## Sc3MoAl8 in R3m
r²SCAN results
permittivity at 633 nm (ε1): 2.5
permittivity at 633 nm (ε2): 28

## α-OSn in P4/nmm, -3% axial strain in the [110] direction
rVV10 results
lowest optical phonon at the zone centre (negative if imaginary): 107.3 cm⁻¹

## tetragonal Ca2Sb in I4/mmm, 600 K
r2SCAN+rVV10 results
frequency below which heat is carried (50%): 57 cm-1
frequency below which heat is carried (90%): 172 cm-1

## monoclinic CaS2Sn in P2_1/m
r2SCAN+rVV10 results
vibrational free energy (50 K): 30 meV/atom
vibrational free energy (100 K): 26 meV/atom
vibrational free energy (200 K): 7 meV/atom
vibrational free energy (298 K): -24 meV/atom
vibrational free energy (600 K): -160 meV/atom
vibrational free energy (1000 K): -400 meV/atom

## tetragonal Cu2MgSe4Sn in I-4, electrons in the conduction band
HSE06 + SOC results
highest power factor over relaxation time (with a coefficient of at least 100 microvolt per K, 300 K): 1.4 ×10¹⁰ W/(m K² s)
highest power factor over relaxation time (with a coefficient of at least 100 microvolt per K, 600 K): 9.0 ×10¹⁰ W/(m K² s)

## tetragonal In2P4SnZn in I-42m, hydrogen in an interstitial position (H_i), in the growth environment that most promotes this defect
r2SCAN with HSE06 band edges results
formation energy with Fermi level at valence band top (charge +1): 0.64 eV
formation energy with Fermi level at valence band top (charge -1): 3.00 eV

## orthorhombic BiFeNi2 in Pmna
r2SCAN+rVV10 results
density: 9.16 g/cm³
energy above competing phases: 42 meV/atom
cohesive energy: 4.37 eV/atom
states at Fermi level: 0.45 per eV per atom

## zircon-type HfO4Si, +0.5% axial strain in the [001] direction
PBEsol results
lowest optical phonon at the zone centre (negative if imaginary): 136.8 cm⁻¹

## tetragonal F12HI2K in I4/mcm
r²SCAN results
distance to the next valence band: 0.00 eV

## tetragonal Cr5NbW4 in P4/mmm
PET-OMat-S (machine-learned potential) results
lowest optical phonon at the zone centre (negative if imaginary): 54.94 cm⁻¹

## Ba2CuO2F2 in I4/mmm, +5.4% shear strain between [110] and [001]
SevenNet-l3i5 (machine-learned potential) results
energy relative to the unstrained cell: 3.835 meV/atom
shear stress: 1.374 GPa

## trigonal Mg3O2 in P-3m1
r²SCAN results
density: 2.98 g/cm³
energy above competing phases: 37 meV/atom
cohesive energy: 4.50 eV/atom
states at Fermi level: 0.08 per eV per atom

## monoclinic Bi2O5Sr2 in P2_1/m, bismuth-site tin (Sn_Bi), Wyckoff position 2e at (0.62, 0.25, 0.04)
DD-RSH-CAM results
transition level above valence band (+1/-1): 2.70 eV
transition level below conduction band (+1/-1): 1.37 eV

## Sc2SnAs in R-3m
SevenNet-0 (machine-learned potential) results
lowest optical phonon at the zone centre (negative if imaginary): 88.35 cm⁻¹

## Hf2NbMn in P4/mmm
r²SCAN results
quadrupole coupling size (Nb): 20.9 MHz
highest NQR line (Nb): 3.48 MHz
field gradient Vzz (Mn): -1.71 ×10²¹ V/m²
field gradient's asymmetry (Mn): 0.00
quadrupole coupling size (Mn): 13.6 MHz
highest NQR line (Mn): 4.09 MHz

## rhombohedral Ba2Cu6GaPt in R-3m
r²SCAN results
electrons per atom (filled shells, Ba 5p): 6.0
band centre from the Fermi level (filled shells, Ba 5p): -14.12 eV
electrons per atom (filled shells, Pt 5d): 9.3
band centre from the Fermi level (filled shells, Pt 5d): -3.19 eV
electrons per atom (filled shells, Cu 3d): 9.8
band centre from the Fermi level (filled shells, Cu 3d): -3.12 eV

## orthorhombic F5K2Sb in Cmcm, Sb-121 Moessbauer spectrometry
r²SCAN results
isomer shift against InSb (Sb): -4.68 mm/s
quadrupole coupling (Sb): 13.81 mm/s
field gradient Vzz (Sb): -31.5 ×10²¹ V/m²
field gradient's asymmetry (Sb): 0.08

## MgBr2(0001) (P-3m1) grown on SnSe(100) (Pnma)
r2SCAN+rVV10 results
work of separation: 0.218 J/m²
shortest distance across: 3.65 Å
interface dipole: -0.118 eV

## rhombohedral Cl6HgIn2Np in R3
r2SCAN+rVV10 results
sizes of spin moments (with spin-orbit coupling, Np): 2.73 μB
net spin moment (with spin-orbit coupling): 2.87 μB per formula unit

## monoclinic AgLa2Si in P2_1/m
r²SCAN results
formation energy: -0.51 eV per atom

## hexagonal B3HfSbY in P-6m2
r²SCAN results
formation energy: -0.74 eV per atom

## MoSi2(001) (I4/mmm) grown on TaC(100) (Fm-3m)
r2SCAN+rVV10 results
work of separation: 3.60 J/m²
shortest distance across: 1.89 Å
contact potential: 0.94 eV

## orthorhombic AsBiSb2Y4 in Cmmm, -3.6% (001) biaxial strain, out-of-plane dimension fixed
HSE06 results
lowest optical phonon at the zone centre (negative if imaginary): 65.57 cm⁻¹

## trigonal Cl6CsDySr in P312
r2SCAN+rVV10 results
remark: 4f levels left out
energy above hull: 64 meV/atom
density: 3.01 g/cm³